compound	symmetry	functional	result
cubic Pd4Mg3In5	P-43m, #215	HISS	volume of the conventional unit cell 255.8 Å³; number of atoms in the cell 12
orthorhombic TiGeSi	F222, #22	GGA-PBEsol	conventional cell volume (Z = 8) 351.5 Å³; volume per atom 14.64 Å³